trigonal Fe2Si (P-3m1, No. 164) | r2SCAN | unit cell volume: 63.36 Å³ | number of formula units Z: 2
triclinic Cd3Hg2STe4 (P1, No. 1) | PBEsol (remark: doubtful: it relaxed to a cell whose proportions differ from the given one's by over 8%) | volume of the unit cell: 321.9 Å³ | number of atoms in the cell: 10 | volume per atom: 32.19 Å³
Ba2Cd3Ag (R-3m) | N12 | conventional cell volume (hexagonal axes): 522.4 Å³ | number of atoms in the cell: 18
tetragonal Mn6IrNiN2 (P4/mmm, No. 123) | PBEsol | unit cell volume (Z = 1): 100.6 Å³ | volume per atom: 10.06 Å³
cubic NiCuAl2 (Fm-3m, No. 225) | HSE12s | unit cell volume (16 atoms): 197.7 Å³
Ba2CaRuO6 (I4/m) | PBEsol (remark: not the ground state) | unit cell volume (20 atoms): 283.9 Å³ | volume per atom: 14.20 Å³
monoclinic TaNb2Bi3 (Cm, No. 8) | PBE | volume of the unit cell (24 atoms): 558.7 Å³
trigonal Y3C (P-3m1, No. 164) | vdW-DF3-opt2 | unit cell volume: 99.32 Å³ | number of atoms in the cell: 4
trigonal GaB2P3 (P3m1, No. 156) | HSE06 | cell volume (Z = 1): 85.63 Å³
rhombohedral NaBiS2 (R-3m, No. 166) | HSE06+D3 | conventional cell volume (hexagonal axes, 12 atoms): 269.2 Å³
trigonal InAlPAs (P3m1, No. 156) | PET-MAD-S 1.6+D3(BJ) (machine-learned potential) | cell volume V: 95.74 Å³ | number of formula units Z: 1 | volume per atom: 23.94 Å³
orthorhombic Be2TeSe (Pmn21, No. 31) | r²SCAN+rVV10 | volume of the unit cell: 157.1 Å³ | number of formula units Z: 2 | volume per atom: 19.64 Å³
orthorhombic Ba2SrO3 (Cmcm, No. 63) | PET-OMat-S (machine-learned potential) | unit cell volume (Z = 4): 482.6 Å³
rock-salt PbSe (Fm-3m, No. 225) | PBEsol | unit cell volume (8 atoms): 226.2 Å³
cubic In3GaSb4 (P-43m, No. 215) | LDA | unit cell volume: 257.3 Å³ | number of atoms in the cell: 8
monoclinic Ga3TiO6 (Cm, No. 8) | r²SCAN+U | unit-cell volume (40 atoms): 425.2 Å³